Simulation summary

* Fe₃Mg₄Eu₄H₂₂ (P4̄3m, No. 215): hybrid DFT (HSE06) theoretical E_g^dir 1.88 eV
* GaBiSeO₆ (P312, No. 149), on the lattice of BiGaTeO6: DFT (PBEsol) static dielectric constant ε_0 59.7
* W₂VTi (P4/mmm, No. 123): hybrid DFT (HSE06) atomic volume 15.1 Å^3/atom
* CdHg₂Te₂Se (Cmc2₁, No. 36), Br interstitial defect: a hydrogen-like model (on r2SCAN+rVV10's band mass) (remark: a hydrogen-like estimate) donor level below the CBM 0.00 eV, deepest defect level measured from the nearest band edge 0.00 eV